Computed values

At the r2SCAN+U level, K$_2$Co(SeO$_4$)$_2$·2H$_2$O (No. 2) shows a Neel temperature of 3.4 K, a mean field temperature of 13 K, a Curie Weiss temperature of -13 K, a magnon bandwidth of 2.3 meV, a fastest magnon speed of 1.9 km/s and a slowest magnon speed of 0.14 km/s.

According to r2SCAN+rVV10 with HSE06 band edges, ZrGeTe$_4$(010) with a CeO$_2$(110) overlayer has a valence offset (film less substrate) of -2.20 eV and a conduction offset (film less substrate) of 0.642 eV.

At the DFT-HSE06 level, magnesium on the scandium site in orthorhombic LaScO$_3$ shows a transition level above valence band (+1/-1) of 0.67 eV and a transition level below conduction band (+1/-1) of 5.17 eV.

At the r2SCAN+rVV10 level, ThBi (Pm-3m) shows a log moment slope with log volume of 3.13 and a hydrostatic bulk modulus of 75.3 GPa.